In2Ga4AlN7 (Imm2) by PBEsol → cell volume 344.6 Å³, number of formula units Z 2, volume per atom 12.31 Å³